compound  symmetry  theory  remark  onset of direct absorption at 1 per μm [eV]  computed onset above band gap [eV]  onset of direct absorption at 10 per μm [eV]  direct absorption at 589 nm [per μm]  efficiency of an ideal solar cell 0.5 μm thick by direct absorption [%]
BaGeS3  P21/c  r²SCAN+rVV10 shifted to the HSE06 gap  -  3.20  0.28  3.55  0.00  2.7
Rb2PdTe3O12  R-3m  r²SCAN shifted to the HSE06 gap  -  3.21  0.25  3.83  0.00  2.8
LiNb(PO4)2  C2/m  r²SCAN shifted to the HSE06 gap  -  4.66  0.26  4.81  0.00  0.0
Rb3HoTm2O6  C2/m  r²SCAN shifted to the HSE06 gap  4f levels left out  5.34  0.20  5.63  0.00  0.0